## LuCoI4F [#112], transition: Néel
r2SCAN+U fit to orders, mean field results
Néel temperature in the mean-field approximation from a fit to the energies of magnetic configurations: 2 K

## LaTaO4 [Cmc21]
r2SCANh results
calculated minimum direct band gap: 4.85 eV
calculated fundamental gap including spin–orbit effects: 4.71 eV
volumetric mass density: 7.80 g/cc
energy above the lowest-energy combination of other phases: -53 meV/atom